K2NpTa3O12 (space group R-3m, No. 166) | DFT-r2SCAN | electric field gradient Vzz at Ta: 27.9 ×10²¹ V/m² | Ta-site field-gradient asymmetry parameter: 0.07 | magnitude of e²qQ/h at the Ta site: 2136 MHz | Ta NQR frequency ν_NQR (highest line): 457 MHz
PtTiS4 (space group C2/m, No. 12) | DFT-HSE06 | theoretical monolayer energy gap: 1.32 eV
Cs2CeAg2Te4 (space group C2/m, No. 12) | r²SCAN+rVV10 | electric field gradient Vzz at Cs: -4.73 ×10²¹ V/m² | Cs-site field-gradient asymmetry parameter: 0.06 | magnitude of e²qQ/h at the Cs site: 0.392 MHz | Cs NQR frequency ν_NQR (highest line): 0.084 MHz | electric field gradient Vzz at Ag: -1.16 ×10²¹ V/m² | Ag-site field-gradient asymmetry parameter: 0.38
C9H13NO3S2 (space group Pmn2_1, No. 31) | DFT-HSE06 | theoretical minimum direct band gap: 4.55 eV | theoretical band gap including spin-orbit coupling: 4.55 eV